Computed values

According to r2SCAN+rVV10 and HSE06, CuCdCl₄·4H₂O (space group P1̄) has a static dielectric constant of 6.2.
At the DFT-HSE06 level, an Y atom occupying a Ta site in non-crystalline Ta₂₈.₅₇O₇₁.₄₃ (at.%) (remark: this method failed its lab check; a learned potential made the glass) shows a σ of ε(0/-1) − E_VBM over sites of 0.15 eV, a σ of ε(-1/-2) − E_VBM over sites of 0.25 eV and a σ of ε(0/-2) − E_VBM over sites of 0.18 eV.